Simulation summary

| compound | space group | method | remark | lattice angle β of the conventional cell [°] |
|---|---|---|---|---|
| BaCoSe2O8 | C2/m | r2SCAN meta-GGA | doubtful: two programs disagree under PBEsol | 96.36 |